At the DFT (r2SCAN) level, Mg2Pt3Zn (P-3m1) shows an interband ε2 at 0.5 eV of 41, an interband ε2 at 0.75 eV of 23, an interband ε2 at 1 eV of 16, an interband ε2 at 1.25 eV of 15, an interband ε2 at 1.5 eV of 16 and an interband ε2 at 2 eV of 13.
At the DFT-LDA level, PbYAgS2Se (Cmcm) (remark: doubtful: it includes the strain energy of another functional's geometry) shows a formation energy of -1.05 eV per atom.